Simulation summary

Calculations on electron carriers in SnSrBa$_2$O [No. 74] with r2SCAN with spin–orbit coupling (remark: The undoped crystal's own electrons and holes change the coefficient by 10 μV/K or more up to 10¹⁹ per cm³ at 300 K, up to 10²⁰ at 600 K and up to 10²⁰ at 900 K, and the second set's often at heavier doping and lower temperature too. Those values, of which some even have their sign reversed, hang on the overlap, and on giving electrons and holes the same relaxation time. r2SCAN can close a real gap. HSE06 gives these bands no gap) yield a Seebeck coefficient at 900 K (doping 1e+18 per cm³) of 9 μV/K, a Seebeck coefficient at 900 K (doping 1e+19 per cm³) of -4 μV/K, a Seebeck coefficient at 900 K (doping 1e+20 per cm³) of -93 μV/K and a Seebeck coefficient at 900 K (doping 1e+21 per cm³) of -99 μV/K.
With r2SCAN with spin–orbit coupling, we obtain for p-type carriers in Ag$_3$YSe$_3$ [No. 148] (remark: The undoped crystal's own electrons and holes change the coefficient by 10 μV/K or more up to 10¹⁸ per cm³ at 900 K, and the second set's often at heavier doping and lower temperature too. Those values hang on the gap, and on giving electrons and holes the same relaxation time. r2SCAN usually makes a gap too narrow. HSE06 gives these bands a gap of 1.49 eV) a Seebeck coefficient at 900 K (doping 1e+18 per cm³) of 670 μV/K, a Seebeck coefficient at 900 K (doping 1e+19 per cm³) of 507 μV/K, a Seebeck coefficient at 900 K (doping 1e+20 per cm³) of 312 μV/K and a Seebeck coefficient at 900 K (doping 1e+21 per cm³) of 132 μV/K.
With HSE06 with spin–orbit coupling, we obtain for holes in YBO3 [Cmcm] a Seebeck coefficient at 900 K (doping 1e+18 per cm³) of 803 μV/K, a Seebeck coefficient at 900 K (doping 1e+19 per cm³) of 604 μV/K, a Seebeck coefficient at 900 K (doping 1e+20 per cm³) of 406 μV/K and a Seebeck coefficient at 900 K (doping 1e+21 per cm³) of 207 μV/K.
Calculations on electron carriers in Sc$_3$RbF$_{10}$ [No. 51] with r2SCAN with spin–orbit coupling yield a Seebeck coefficient at 900 K (doping 1e+18 per cm³) of -815 μV/K, a Seebeck coefficient at 900 K (doping 1e+19 per cm³) of -616 μV/K, a Seebeck coefficient at 900 K (doping 1e+20 per cm³) of -418 μV/K and a Seebeck coefficient at 900 K (doping 1e+21 per cm³) of -222 μV/K.
With HSE06 with spin–orbit coupling, we obtain for electron carriers in MgCuYTe$_3$ [No. 11] a Seebeck coefficient at 900 K (doping 1e+18 per cm³) of -503 μV/K, a Seebeck coefficient at 900 K (doping 1e+19 per cm³) of -358 μV/K, a Seebeck coefficient at 900 K (doping 1e+20 per cm³) of -181 μV/K and a Seebeck coefficient at 900 K (doping 1e+21 per cm³) of -75 μV/K.
With r2SCAN with spin–orbit coupling, we obtain for p-type carriers in PtZnBa$_3$O$_6$ [No. 167] a Seebeck coefficient at 900 K (doping 1e+18 per cm³) of 776 μV/K, a Seebeck coefficient at 900 K (doping 1e+19 per cm³) of 577 μV/K, a Seebeck coefficient at 900 K (doping 1e+20 per cm³) of 378 μV/K and a Seebeck coefficient at 900 K (doping 1e+21 per cm³) of 175 μV/K.
With r2SCAN with spin–orbit coupling, we obtain for electron carriers in YLa$_2$SbO$_7$ [No. 74] a Seebeck coefficient at 900 K (doping 1e+18 per cm³) of -562 μV/K, a Seebeck coefficient at 900 K (doping 1e+19 per cm³) of -365 μV/K, a Seebeck coefficient at 900 K (doping 1e+20 per cm³) of -180 μV/K and a Seebeck coefficient at 900 K (doping 1e+21 per cm³) of -48 μV/K.
With r2SCAN with spin–orbit coupling, we obtain for p-type carriers in WMg$_2$CaN$_4$ [No. 31] a Seebeck coefficient at 900 K (doping 1e+18 per cm³) of 871 μV/K, a Seebeck coefficient at 900 K (doping 1e+19 per cm³) of 673 μV/K, a Seebeck coefficient at 900 K (doping 1e+20 per cm³) of 475 μV/K and a Seebeck coefficient at 900 K (doping 1e+21 per cm³) of 276 μV/K.
With r2SCAN with spin–orbit coupling, we obtain for p-type carriers in Ca$_2$BO$_3$Cl [No. 14] (remark: The holes are so heavy that they may hop rather than move in bands, which the calculation assumes) a Seebeck coefficient at 900 K (doping 1e+18 per cm³) of 799 μV/K, a Seebeck coefficient at 900 K (doping 1e+19 per cm³) of 600 μV/K, a Seebeck coefficient at 900 K (doping 1e+20 per cm³) of 402 μV/K and a Seebeck coefficient at 900 K (doping 1e+21 per cm³) of 201 μV/K.
Calculations on p-type carriers in AlNaSe$_2$ [No. 140] with r2SCAN with spin–orbit coupling yield a Seebeck coefficient at 900 K (doping 1e+18 per cm³) of 747 μV/K, a Seebeck coefficient at 900 K (doping 1e+19 per cm³) of 549 μV/K, a Seebeck coefficient at 900 K (doping 1e+20 per cm³) of 352 μV/K and a Seebeck coefficient at 900 K (doping 1e+21 per cm³) of 161 μV/K.
Calculations on electrons in In3(BF4)F2 [Cmcm] with HSE06 with spin–orbit coupling yield a Seebeck coefficient at 900 K (doping 1e+18 per cm³) of -689 μV/K, a Seebeck coefficient at 900 K (doping 1e+19 per cm³) of -491 μV/K, a Seebeck coefficient at 900 K (doping 1e+20 per cm³) of -295 μV/K and a Seebeck coefficient at 900 K (doping 1e+21 per cm³) of -121 μV/K.
With HSE06 with spin–orbit coupling, we obtain for electron carriers in VBiSrO$_5$ [No. 2] a Seebeck coefficient at 900 K (doping 1e+18 per cm³) of -764 μV/K, a Seebeck coefficient at 900 K (doping 1e+19 per cm³) of -566 μV/K, a Seebeck coefficient at 900 K (doping 1e+20 per cm³) of -367 μV/K and a Seebeck coefficient at 900 K (doping 1e+21 per cm³) of -166 μV/K.
With HSE06 with spin–orbit coupling, we obtain for holes in Al2AsP [P-4m2] a Seebeck coefficient at 900 K (doping 1e+18 per cm³) of 706 μV/K, a Seebeck coefficient at 900 K (doping 1e+19 per cm³) of 508 μV/K, a Seebeck coefficient at 900 K (doping 1e+20 per cm³) of 314 μV/K and a Seebeck coefficient at 900 K (doping 1e+21 per cm³) of 146 μV/K.
With r2SCAN with spin–orbit coupling, we obtain for electrons in Mg2CdTeSe2 [Cmc21] a Seebeck coefficient at 900 K (doping 1e+18 per cm³) of -427 μV/K, a Seebeck coefficient at 900 K (doping 1e+19 per cm³) of -236 μV/K and a Seebeck coefficient at 900 K (doping 1e+20 per cm³) of -87 μV/K.
With r2SCAN with spin–orbit coupling, we obtain for electron carriers in ErCl$_3$ (erbium(III) chloride) [No. 12] a Seebeck coefficient at 900 K (doping 1e+18 per cm³) of -768 μV/K, a Seebeck coefficient at 900 K (doping 1e+19 per cm³) of -569 μV/K, a Seebeck coefficient at 900 K (doping 1e+20 per cm³) of -372 μV/K and a Seebeck coefficient at 900 K (doping 1e+21 per cm³) of -180 μV/K.
With r2SCAN with spin–orbit coupling, we obtain for p-type carriers in BiTl$_3$Cl$_6$ [No. 84] a Seebeck coefficient at 900 K (doping 1e+18 per cm³) of 707 μV/K, a Seebeck coefficient at 900 K (doping 1e+19 per cm³) of 509 μV/K, a Seebeck coefficient at 900 K (doping 1e+20 per cm³) of 312 μV/K and a Seebeck coefficient at 900 K (doping 1e+21 per cm³) of 125 μV/K.
Calculations on electron carriers in Zr(H$_2$PO$_4$)(PO$_4$)·2H$_2$O [No. 4] with HSE06 with spin–orbit coupling (remark: The electrons are so heavy that they may hop rather than move in bands, which the calculation assumes) yield a Seebeck coefficient at 900 K (doping 1e+18 per cm³) of -819 μV/K, a Seebeck coefficient at 900 K (doping 1e+19 per cm³) of -621 μV/K, a Seebeck coefficient at 900 K (doping 1e+20 per cm³) of -423 μV/K and a Seebeck coefficient at 900 K (doping 1e+21 per cm³) of -227 μV/K.
Calculations on p-type carriers in Mo$_3$InTe$_3$ [No. 176] with r2SCAN with spin–orbit coupling (remark: The undoped crystal's own electrons and holes change the coefficient by 10 μV/K or more up to 10²⁰ per cm³ at 300 K, up to 10²⁰ at 600 K and up to 10²⁰ at 900 K, and the second set's often at heavier doping and lower temperature too. Those values, of which some even have their sign reversed, hang on the overlap, and on giving electrons and holes the same relaxation time. r2SCAN can close a real gap) yield a Seebeck coefficient at 900 K (doping 1e+18 per cm³) of -6 μV/K, a Seebeck coefficient at 900 K (doping 1e+19 per cm³) of -6 μV/K, a Seebeck coefficient at 900 K (doping 1e+20 per cm³) of -6 μV/K and a Seebeck coefficient at 900 K (doping 1e+21 per cm³) of -19 μV/K.
With r2SCAN with spin–orbit coupling, we obtain for electron carriers in PdNi$_3$Zr$_2$HfAs$_4$ [No. 6] (remark: The undoped crystal's own electrons and holes change the coefficient by 10 μV/K or more up to 10²¹ per cm³ at 300 K, up to 10²¹ at 600 K and up to 10²¹ at 900 K, and the second set's often at heavier doping and lower temperature too. Those values hang on the overlap, and on giving electrons and holes the same relaxation time. r2SCAN can close a real gap. HSE06 gives these bands no gap) a Seebeck coefficient at 900 K (doping 1e+18 per cm³) of -16 μV/K, a Seebeck coefficient at 900 K (doping 1e+19 per cm³) of -16 μV/K, a Seebeck coefficient at 900 K (doping 1e+20 per cm³) of -18 μV/K and a Seebeck coefficient at 900 K (doping 1e+21 per cm³) of -39 μV/K.
With r2SCAN with spin–orbit coupling, we obtain for electron carriers in KZnCO$_3$F [No. 188] a Seebeck coefficient at 900 K (doping 1e+18 per cm³) of -568 μV/K, a Seebeck coefficient at 900 K (doping 1e+19 per cm³) of -371 μV/K and a Seebeck coefficient at 900 K (doping 1e+20 per cm³) of -184 μV/K.
Calculations on holes in BaBe2(BO3)2 [Fddd] with r2SCAN with spin–orbit coupling yield a Seebeck coefficient at 900 K (doping 1e+18 per cm³) of 809 μV/K, a Seebeck coefficient at 900 K (doping 1e+19 per cm³) of 611 μV/K, a Seebeck coefficient at 900 K (doping 1e+20 per cm³) of 413 μV/K and a Seebeck coefficient at 900 K (doping 1e+21 per cm³) of 218 μV/K.
Calculations on electron carriers in Ge$_3$Te$_2$Se [No. 59] with HSE06 with spin–orbit coupling yield a Seebeck coefficient at 900 K (doping 1e+19 per cm³) of -283 μV/K, a Seebeck coefficient at 900 K (doping 1e+20 per cm³) of -336 μV/K and a Seebeck coefficient at 900 K (doping 1e+21 per cm³) of -173 μV/K.
Calculations on electrons in LaBiOSe2 [P4/nmm] with HSE06 with spin–orbit coupling yield a Seebeck coefficient at 900 K (doping 1e+18 per cm³) of -108 μV/K, a Seebeck coefficient at 900 K (doping 1e+19 per cm³) of -225 μV/K and a Seebeck coefficient at 900 K (doping 1e+20 per cm³) of -160 μV/K.
Calculations on electron carriers in calcium metagermanate perovskite [No. 62] with r2SCAN with spin–orbit coupling yield a Seebeck coefficient at 900 K (doping 1e+18 per cm³) of -549 μV/K, a Seebeck coefficient at 900 K (doping 1e+19 per cm³) of -352 μV/K and a Seebeck coefficient at 900 K (doping 1e+20 per cm³) of -168 μV/K.
With r2SCAN with spin–orbit coupling, we obtain for electron carriers in BaZrF$_6$ (barium hexafluorozirconate) [No. 14] (remark: The electrons are so heavy that they may hop rather than move in bands, which the calculation assumes) a Seebeck coefficient at 900 K (doping 1e+18 per cm³) of -824 μV/K, a Seebeck coefficient at 900 K (doping 1e+19 per cm³) of -625 μV/K, a Seebeck coefficient at 900 K (doping 1e+20 per cm³) of -427 μV/K and a Seebeck coefficient at 900 K (doping 1e+21 per cm³) of -229 μV/K.
With r2SCAN with spin–orbit coupling, we obtain for electrons in Cs2TeI6 [Fm-3m] a Seebeck coefficient at 900 K (doping 1e+18 per cm³) of -597 μV/K, a Seebeck coefficient at 900 K (doping 1e+19 per cm³) of -404 μV/K, a Seebeck coefficient at 900 K (doping 1e+20 per cm³) of -213 μV/K and a Seebeck coefficient at 900 K (doping 1e+21 per cm³) of -51 μV/K.
Calculations on electron carriers in AgSO$_3$F (silver(I) fluorosulfate) [No. 4] with r2SCAN with spin–orbit coupling yield a Seebeck coefficient at 900 K (doping 1e+18 per cm³) of -556 μV/K, a Seebeck coefficient at 900 K (doping 1e+19 per cm³) of -360 μV/K and a Seebeck coefficient at 900 K (doping 1e+20 per cm³) of -174 μV/K.
Calculations on p-type carriers in Ba$_4$B$_2$ON$_4$ [No. 64] with r2SCAN with spin–orbit coupling yield a Seebeck coefficient at 900 K (doping 1e+18 per cm³) of 763 μV/K, a Seebeck coefficient at 900 K (doping 1e+19 per cm³) of 565 μV/K, a Seebeck coefficient at 900 K (doping 1e+20 per cm³) of 367 μV/K and a Seebeck coefficient at 900 K (doping 1e+21 per cm³) of 173 μV/K.
With HSE06 with spin–orbit coupling, we obtain for p-type carriers in AgYSrSeS$_2$ [No. 63] a Seebeck coefficient at 900 K (doping 1e+18 per cm³) of 690 μV/K, a Seebeck coefficient at 900 K (doping 1e+19 per cm³) of 492 μV/K, a Seebeck coefficient at 900 K (doping 1e+20 per cm³) of 299 μV/K and a Seebeck coefficient at 900 K (doping 1e+21 per cm³) of 124 μV/K.
Calculations on p-type carriers in KIn$_3$Cr$_2$O$_{14}$H$_6$ [No. 166] with HSE06 with spin–orbit coupling yield a Seebeck coefficient at 900 K (doping 1e+18 per cm³) of 697 μV/K, a Seebeck coefficient at 900 K (doping 1e+19 per cm³) of 499 μV/K, a Seebeck coefficient at 900 K (doping 1e+20 per cm³) of 302 μV/K and a Seebeck coefficient at 900 K (doping 1e+21 per cm³) of 122 μV/K.
With HSE06 with spin–orbit coupling, we obtain for holes in Na3NpO4(OH)2 [Fdd2] a Seebeck coefficient at 900 K (doping 1e+18 per cm³) of 780 μV/K, a Seebeck coefficient at 900 K (doping 1e+19 per cm³) of 582 μV/K, a Seebeck coefficient at 900 K (doping 1e+20 per cm³) of 383 μV/K and a Seebeck coefficient at 900 K (doping 1e+21 per cm³) of 185 μV/K.
With r2SCAN with spin–orbit coupling, we obtain for electrons in Cu2CdSnSe2S2 [Fmm2] (remark: The undoped crystal's own electrons and holes change the coefficient by 10 μV/K or more up to 10¹⁸ per cm³ at 600 K and up to 10¹⁹ at 900 K, and the second set's often at heavier doping and lower temperature too. Those values hang on the gap, and on giving electrons and holes the same relaxation time. r2SCAN usually makes a gap too narrow. HSE06 gives these bands a gap of 0.82 eV) a Seebeck coefficient at 900 K (doping 1e+18 per cm³) of -87 μV/K, a Seebeck coefficient at 900 K (doping 1e+19 per cm³) of -115 μV/K and a Seebeck coefficient at 900 K (doping 1e+20 per cm³) of -99 μV/K.